Calculated properties

SnZnCu2S4 (No. 121), neutral point defect Vac_Sn, tin chemical potential at its upper limit
functional: r2SCAN meta-GGA
E_f (unrelaxed): 4.11 eV

epsilon-Co3N, neutral point defect Vac_N, nitrogen chemical potential at its upper limit
functional: r2SCAN meta-GGA
E_f (unrelaxed): 0.17 eV
ΔM_net: 3.6 μB

Zr5Ge3 (P63/mcm), neutral Zr vacancy, site 4d at 1/3 2/3 0, Zr-rich
functional: r2SCAN meta-GGA
E_f (unrelaxed): 2.76 eV
ΔM_net: 0.0 μB

In2ZnCu2S5 (No. 8), neutral point defect Vac_S, under S-rich growth conditions, 2a site at x = 0.7, y = 0, z = 0.98
functional: r2SCAN meta-GGA
E_f (unrelaxed): 3.42 eV
ΔM_net: 0.0 μB